Calculated properties

| Formula | Space group | System | Method | Result | expt. |
|---|---|---|---|---|---|
| Mg4HgO5 | I4/m | - | LDA | G$_{Hill}$ 94.05 GPa; Hill-averaged Young's modulus 236.0 GPa; second-order elastic constant C$_{11}$ 270.3 GPa; second-order elastic constant C$_{12}$ 101.7 GPa; second-order elastic constant C$_{13}$ 106.2 GPa | - |
| tetragonal Mg$_2$GeSe$_4$ | I$\bar{4}$2m, #121 | - | r2SCAN+rVV10 | magnetization M 0.00 μB per atom | - |
| tetragonal TaPd$_9$Zn$_2$ | P4/mmm, #123 | - | r²SCAN | volume-normalised absorption cross-section of a small spherical particle in water over 400–700 nm 12 μm²/μm³; volume-normalised absorption cross-section of a small spherical particle in water over 700–1350 nm 4.1 μm²/μm³ | - |
| tetragonal SrMg$_2$Ga$_2$ | I4/mmm, #139 | - | r²SCAN | n(Ga 4s) per atom summed over filled states 1.5; gallium 4s band centre (filled states only, Fermi level at zero) -6.14 eV; n(Ga 4p) per atom summed over filled states 3.3; gallium 4p band centre (filled states only, Fermi level at zero) -1.68 eV | - |
| monoclinic TiGe$_2$O$_6$ | C2/c, #15 | point defect V$_{O}$, site 8f at 0.13 0.52 0.44, in the growth that favours it most | r2SCAN with HSE06 band edges | energy of formation for net charge +2 with the electron chemical potential at the VBM -5.32 eV; energy of formation for net charge 0 with the electron chemical potential at the VBM 0.32 eV; energy of formation for net charge -1 with the electron chemical potential at the VBM 4.85 eV; energy of formation for net charge -2 with the electron chemical potential at the VBM 9.54 eV | - |
| orthorhombic La$_6$CuZn$_5$ | Immm, #71 | - | r²SCAN | heat of formation -0.29 eV per atom | - |
| trirutile zinc tantalate | - | +1.5% biaxial strain in the (100) plane | r²SCAN | calculated direct band gap 3.318 eV | unstrained ZnTa2O6 (Pbcn): band gap = 4.36 eV |
| orthorhombic Cu$_2$CdGeSe$_2$S$_2$ | Fmm2, #42 | point defect Ni$_{Cu}$ | r2SCAN with HSE06 band edges | trap level E$_t$ − E$_v$ (+/0) 0.69 eV; trap depth E$_c$ − E$_t$ (+/0) 0.52 eV | - |